Q: What does DFT-r2SCAN give for La2Pd4Zn3Al [P-4m2]?
A: The La 5d PDOS at E$_{F}$ (states/eV/La atom) is 0.97, the La 4f PDOS at E$_{F}$ (states/eV/La atom) is 0.10, the Pd 4d PDOS at E$_{F}$ (states/eV/Pd atom) is 0.18, the Zn 3d PDOS at E$_{F}$ (states/eV/Zn atom) is 0.009 and the Al 3p PDOS at E$_{F}$ (states/eV/Al atom) is 0.78.

Q: What does DFT-r2SCAN give for AlY$_{5}$Si$_{5}$ [Cmcm, orthorhombic]?
A: The Y 4d PDOS at E$_{F}$ (states/eV/Y atom) is 0.73, the Al 3p PDOS at E$_{F}$ (states/eV/Al atom) is 0.12 and the Si 3p PDOS at E$_{F}$ (states/eV/Si atom) is 0.20.

Q: What does DFT-r2SCAN give for Y2Pt3Al4Ge [P-4m2]?
A: The Y 4d PDOS at E$_{F}$ (states/eV/Y atom) is 0.87, the Pt 5d PDOS at E$_{F}$ (states/eV/Pt atom) is 0.23, the Al 3p PDOS at E$_{F}$ (states/eV/Al atom) is 0.43, the Ge 4s PDOS at E$_{F}$ (states/eV/Ge atom) is 0.031 and the Ge 4p PDOS at E$_{F}$ (states/eV/Ge atom) is 0.19.

Q: What does DFT-r2SCAN give for Sc4HfZr3 [C2/m]?
A: The Sc 3d PDOS at E$_{F}$ (states/eV/Sc atom) is 1.11, the Hf 5d PDOS at E$_{F}$ (states/eV/Hf atom) is 1.31 and the Zr 4d PDOS at E$_{F}$ (states/eV/Zr atom) is 1.45.

Task: estimate the r2SCAN+rVV10 result for DyBi [Fm-3m].
Answer: Dy 5d PDOS at E$_{F}$ (states/eV/Dy atom) 0.14, Bi 6s PDOS at E$_{F}$ (states/eV/Bi atom) 0.001 and Bi 6p PDOS at E$_{F}$ (states/eV/Bi atom) 0.084

Q: What does DFT-r2SCAN give for InLaBa [P4/nmm, tetragonal]?
A: The Ba 5d PDOS at E$_{F}$ (states/eV/Ba atom) is 0.29, the La 5d PDOS at E$_{F}$ (states/eV/La atom) is 0.69, the La 4f PDOS at E$_{F}$ (states/eV/La atom) is 0.057, the In 5s PDOS at E$_{F}$ (states/eV/In atom) is 0.009 and the In 5p PDOS at E$_{F}$ (states/eV/In atom) is 0.38.

Q: What does DFT-r2SCAN give for HfPd6Ge [Cmmm]?
A: The Hf 5d PDOS at E$_{F}$ (states/eV/Hf atom) is 0.26, the Pd 4d PDOS at E$_{F}$ (states/eV/Pd atom) is 0.13, the Ge 4s PDOS at E$_{F}$ (states/eV/Ge atom) is 0.027 and the Ge 4p PDOS at E$_{F}$ (states/eV/Ge atom) is 0.42.

Q: What does DFT-r2SCAN give for Pt$_{4}$Fe [I4/m, tetragonal]?
A: The Fe 3d PDOS at E$_{F}$ (states/eV/Fe atom) is 1.05 and the Pt 5d PDOS at E$_{F}$ (states/eV/Pt atom) is 0.86.

Task: estimate the DFT-r2SCAN result for AlNi$_{2}$Hf$_{2}$ [Cmmm, orthorhombic].
Answer: Hf 5d PDOS at E$_{F}$ (states/eV/Hf atom) 0.81, Ni 3d PDOS at E$_{F}$ (states/eV/Ni atom) 0.33 and Al 3p PDOS at E$_{F}$ (states/eV/Al atom) 0.40

Q: What does DFT-r2SCAN give for GaNi$_{6}$Zr [P4/mmm, tetragonal]?
A: The Zr 4d PDOS at E$_{F}$ (states/eV/Zr atom) is 0.12, the Ni 3d PDOS at E$_{F}$ (states/eV/Ni atom) is 0.63, the Ga 4s PDOS at E$_{F}$ (states/eV/Ga atom) is 0.012 and the Ga 4p PDOS at E$_{F}$ (states/eV/Ga atom) is 0.085.

Q: What does DFT-r2SCAN give for Rh$_{3}$Hf$_{2}$Ca [P4/mmm, tetragonal]?
A: The Ca 3d PDOS at E$_{F}$ (states/eV/Ca atom) is 0.30, the Hf 5d PDOS at E$_{F}$ (states/eV/Hf atom) is 0.48 and the Rh 4d PDOS at E$_{F}$ (states/eV/Rh atom) is 0.39.

Q: What does DFT-r2SCAN give for Fe5Co4 [I4/mmm]?
A: The Fe 3d PDOS at E$_{F}$ (states/eV/Fe atom) is 0.33 and the Co 3d PDOS at E$_{F}$ (states/eV/Co atom) is 0.35.